DFT results

When FeKO₆Br in P312 (at 5 GPa) is calculated with DFT-HSE06 (remark: doubtful: two programs disagree under PBEsol), the mean distance from the Br site to its 6 nearest neighbours is 1.766 Å.